Simulation summary

crystal; space group; method; result
tetragonal VW₃Cr₄; P4/mmm; r²SCAN+rVV10; "volume of the conventional unit cell (Z = 1) 105.7 Å³; volume per atom 13.21 Å³"
orthorhombic RbNa₂H₃; Immm; DFT (LDA); volume of the conventional unit cell (Z = 2) 200.2 Å³